Calculated properties

LiZn7 [P-6m2] / LDA / conventional cell volume: 103.8 Å³ / number of atoms in the cell: 8
La2Ni2In [P4/mbm, #127] / PBEsol / conventional cell volume: 215.4 Å³ / number of formula units Z: 2
Heusler MnNi2Sb [Fm-3m, #225] / PBE / conventional cell volume (16 atoms): 222.2 Å³ / volume per atom: 13.89 Å³
Ag2InSeS2 [Cc, #9] / r2SCAN / conventional cell volume: 598.7 Å³ / number of atoms in the cell: 24
HfSi5C6 [R3, #146] / CHGNet 0.3.0 (machine-learned potential) / conventional cell volume (hexagonal axes, Z = 3): 400.4 Å³
Zn3GaSbTe3 [Pmm2, #25] / r2SCAN+rVV10 / conventional cell volume: 226.3 Å³ / number of atoms in the cell: 8
NaNi2Al [P63/mmc, #194] / r2SCAN / conventional cell volume: 147.8 Å³ / number of formula units Z: 2
Ta2InC [R3m, #160] / HSE06 / conventional cell volume (hexagonal axes): 184.7 Å³ / number of formula units Z: 3 / volume per atom: 15.39 Å³
SrAg2S2 [P-3m1, #164] / r2SCAN / conventional cell volume: 111.5 Å³ / number of atoms in the cell: 5 / volume per atom: 22.30 Å³
RuIr3O8 [Immm, #71] / PBEsol / conventional cell volume: 251.7 Å³ / number of formula units Z: 2
LiGaGeSiN4 [Pc, #7] / r2SCANh / conventional cell volume (16 atoms): 165.9 Å³ / volume per atom: 10.37 Å³
ZnSe / Stillinger-Weber (force field) / conventional cell volume: 182.2 Å³ / number of formula units Z: 4